First-principles data

evGW0 from r²SCAN predicts that LaBiO3 in R3c has a minimum direct band gap (evGW0) of 5.13 eV.